Q: What does PBEsol+DMFT give for Ti6C3O2 in C2/m?
A: The Sommerfeld coefficient is 10.02 mJ/(mol K²).

Q: What does r²SCAN+rVV10 give for amorphous silicon strontium aluminum oxide (Si0.52Sr0.35Al0.13O1.585) (remark: a learned potential made the glass)?
A: The phonon entropy at 300 K is 2.19 k_B per atom and the energy of zero-point motion is 86.7 meV per atom.

Q: What does PET-MAD, harmonic, on a structure that the potential relaxed and DFT didn't give for Au2AgGa in Pmc21?
A: The upper edge divided by lower edge of the lowest-frequency gap in the phonon spectrum computed with a machine-learning force field (1 without a gap) is 1, the ZPE (MLIP) is 18.9 meV per atom and the vibrational entropy at 298 K by a learned potential is 183.2 J/(mol K).

Task: estimate the PBEsol+DMFT result for Sc8FeCu2 in C2/m.
Answer: Sommerfeld coefficient 15.20 mJ/(mol K²)

Task: estimate the DFT-r2SCAN result for ZrPd6Au2 in P42/mnm.
Answer: convex hull distance ΔE_hull 0.0 meV per atom, crystal binding energy relative to isolated atoms 4.59 eV per atom, electronic DOS g(EF) 0.38 per eV per atom, γ_bare 7.92 mJ/(mol K²), D_calc 12.98 g/cm^3 and heat of formation with spin-orbit effects included -0.470 eV per atom

Task: estimate the DFT-r2SCAN result for BaRuIrO6 in P312.
Answer: phonon entropy Sph(50 K) 21.6 J/(mol K), phonon entropy Sph(100 K) 59.4 J/(mol K), phonon entropy Sph(200 K) 131.4 J/(mol K), phonon entropy Sph(298 K) 192.6 J/(mol K), phonon entropy Sph(600 K) 327.6 J/(mol K) and phonon entropy Sph(1000 K) 437.4 J/(mol K)

Task: estimate the r²SCAN+rVV10 result for La2In3Bi3 in Pmmm.
Answer: convex hull distance ΔE_hull 24 meV per atom, crystal binding energy relative to isolated atoms 3.64 eV per atom, electronic DOS g(EF) 0.45 per eV per atom, γ_bare 8.40 mJ/(mol K²), D_calc 8.98 g/cm^3 and heat of formation with spin-orbit effects included -0.637 eV per atom

Task: estimate the DFT-r2SCAN result for Sc8Cu2Ag in C2/m.
Answer: convex hull distance ΔE_hull 96 meV per atom, crystal binding energy relative to isolated atoms 3.97 eV per atom, electronic DOS g(EF) 0.66 per eV per atom, γ_bare 17.1 mJ/(mol K²) and D_calc 4.23 g/cm^3

Task: estimate the DFT-r2SCAN result for MoCrNi2 in I4/mmm.
Answer: convex hull distance ΔE_hull 114 meV per atom, crystal binding energy relative to isolated atoms 4.53 eV per atom, electronic DOS g(EF) 0.89 per eV per atom, γ_bare 8.44 mJ/(mol K²) and D_calc 9.02 g/cm^3

Task: estimate the DFT-PBEsol result for RuPdP in F-43m.
Answer: lowest optical-branch frequency at the BZ center (negative for an imaginary mode) 243.0 cm^-1, direction-averaged CLTE at 300 K 7.529 ppm/K, overall Grueneisen parameter (T = 300 K) 2.010, constant-pressure heat capacity at 300 K 68.76 J/(mol K) and entropy at 298.15 K 79.86 J/(mol K)

Q: What does r²SCAN+rVV10 give for amorphous Hf26.2La12.9O39N21.9 (remark: a learned potential made the glass)?
A: The phonon entropy at 300 K is 2.75 k_B per atom and the energy of zero-point motion is 61.3 meV per atom.

Task: estimate the PET-MAD, harmonic, at constant volume, on a structure that the potential relaxed and DFT didn't result for Ni3RuSb3 in P21.
Answer: harmonic phonon heat capacity at 298 K calculated with a machine-learned potential 166.6 J/(mol K)

Task: estimate the r²SCAN+U result for Al4VO7 in Cmcm.
Answer: phonon entropy Sph(50 K) 6 J/(mol K), phonon entropy Sph(100 K) 32 J/(mol K), phonon entropy Sph(200 K) 102 J/(mol K), phonon entropy Sph(298 K) 169 J/(mol K), phonon entropy Sph(600 K) 334 J/(mol K) and phonon entropy Sph(1000 K) 474 J/(mol K)

Task: estimate the DFT-r2SCAN result for Nb2MnSi3 in P63/mmc.
Answer: convex hull distance ΔE_hull 58 meV per atom, crystal binding energy relative to isolated atoms 5.53 eV per atom, electronic DOS g(EF) 0.34 per eV per atom, γ_bare 4.74 mJ/(mol K²) and D_calc 6.72 g/cm^3

Task: estimate the PBEsol+DMFT result for a marcasite-type nickel diselenide(100) slab (NiSe2) in Pnnm (9.7 Å film).
Answer: Sommerfeld coefficient 10.587 mJ/(mol K²)

Q: What does PBEsol+DMFT give for a (101) film of TaAu (about 12 Å thick ({111} on the underlying cubic axes), with Nb for the outermost Ta)?
A: The Sommerfeld coefficient is 4.038 mJ/(mol K²).